Compound  Method  Shortest distance across [Å]
Fd-3m MgAl2O4(100) on F-43m SiGe(110), fit 2  r2SCAN+rVV10  1.67